DFT results

Task: estimate the AMSET without the carriers' screening of phonons (r²SCAN's bands fitted to HSE06's, with spin-orbit coupling) result for tetragonal As2 Ba1 Si1 [#122] (temperature: 600, bands: hse06, carriers: holes, doping: 19).
Answer: Seebeck coefficient with 10¹⁹ holes per cm³ at 600 K by AMSET 273 μV/K, peak power factor with holes at 600 K by AMSET 5.9 μW/(cm K²), peak power factor with holes at 600 K by AMSET along the best axis 8.7 μW/(cm K²), ratio of the best axis's peak power factor with holes at 600 K by AMSET to the worst axis's at that doping 1.9 and peak figure of merit with holes at 600 K for an assumed lattice 0.28

Q: What does r²SCAN+rVV10, averaged at 300 K give for 2H-cadmium diiodide?
A: The mean hole mass is 0.91 mₑ.

Q: What does PBEsol+DMFT give for tetragonal B1 Ni4 Si1 [#123]?
A: The largest lasting moment of a d shell in the paramagnet is 0.024 μB, the largest instantaneous moment of a d shell is 1.014 μB and the mass enhancement of the quasiparticles is 1.209.

Task: estimate the r2SCAN result for monoclinic Ge2 Pd8 Se1 [#12].
Answer: elastic constant (C11) 165 GPa, elastic constant (C12) 127 GPa, elastic constant (C13) 119 GPa, elastic constant (C22) 210 GPa, elastic constant (C23) 156 GPa and elastic constant (C33) 176 GPa

Task: estimate the r²SCAN+rVV10 result for monoclinic ordered BaI1.5Br0.5 [#12].
Answer: volume 46.8 Å³/atom

Q: What does r2SCAN give for tetragonal SrZnSn3 intermetallic [#107]?
A: The volume is 27.8 Å³/atom.

Q: What does r2SCAN give for interstitial O at the NiGe(212)/Ge(001) interface (0.78×10¹⁴ atoms/cm²) (remark: another sort of site lies lower; the Fermi level reaches a band edge; an idealized interface; this method failed its lab check)?
A: The shift of the electron barrier (doped less clean) is -0.01 eV.

Q: What does r2SCAN give for rhombohedral lutetium iridium oxide Lu6IrO12 [#148]?
A: The magnetic moment is 0.00 μB/atom.

Task: estimate the r2SCAN result for triclinic B1 La3 O3 S3 [#2] (calculated at 600 K).
Answer: lattice thermal conductivity (a) 1.6 W/(m K), lattice thermal conductivity (b) 1.3 W/(m K) and lattice thermal conductivity (c) 1.5 W/(m K)

Q: What does DD-RSH-CAM give for rhombohedral Nb1 O11 Pb1 Ta1 V2 [#160]?
A: The onset of strong absorption (10 per μm) is 5.650 eV, the reflectance at 589 nm is 11.74 %, the refractive index at 589 nm is 2.042, the extinction coefficient at 589 nm is 0.000, the refractive index at 193 nm is 2.864 and the extinction coefficient at 193 nm is 0.907.

Q: What does HSE06 give for triclinic ordered Cs0.25Rb0.75Se3 [#1]?
A: The volume is 36.0 Å³/atom.

Task: estimate the r²SCAN+rVV10 result for an orthorhombic As1 Cs3 Se4(001) slab [#62] (terminated by Cs over Se, 2 Se, As and 2 Cs).
Answer: surface energy 0.36 J/m2

Task: estimate the r²SCAN + spin-orbit coupling result for orthorhombic MnIr3 intermetallic [#25].
Answer: orbital moments (spins along c, Mn) 0.064 μB and orbital moments (spins along b, Mn) 0.069 μB

Q: What does r²SCAN+rVV10 shifted to the HSE06 gap give for monoclinic C12H8Cl2N4Ni [#14]?
A: The onset of direct absorption at 1 per μm is 3.63 eV, the computed onset above band gap is 0.33 eV, the onset of direct absorption at 10 per μm is 5.05 eV, the direct absorption at 589 nm is 0.00 per μm and the efficiency of an ideal solar cell 0.5 μm thick by direct absorption is 0.7 %.

Task: estimate the the Boltzmann equation for a metal (on r²SCAN's electron-phonon coupling, with PBEsol's spin-orbit correction) result for hexagonal scandium monotelluride [#194].
Answer: mean free path of electrons at 300 K in r2SCAN, with any correction for spin-orbit coupling 4.2 nm, phonon-limited resistivity at 300 K in r2SCAN, with any correction for spin-orbit coupling 85.53 μΩ cm, resistivity at 300 K of a square wire 8 nm wide in r2SCAN, with any correction for spin-orbit coupling 95.2 μΩ cm, Drude lifetime of the electrons at 300 K 11.6 fs, ratio of the highest to the lowest resistivity by direction in r2SCAN, with any correction for spin-orbit coupling 2.07 and phonon-limited resistivity at 300 K along the best direction in r2SCAN, with any correction for spin-orbit coupling 70.78 μΩ cm

Q: What does r2SCAN give for trigonal B1 O5 Si1 Y1 [#144]?
A: The electrons per atom (filled shells, Y 4d) is 1.1, the band centre from the valence band top (filled shells, Y 4d) is -3.18 eV, the electrons per atom (filled shells, Si 3p) is 0.9, the band centre from the valence band top (filled shells, Si 3p) is -4.47 eV, the electrons per atom (filled shells, B 2p) is 1.0 and the band centre from the valence band top (filled shells, B 2p) is -6.06 eV.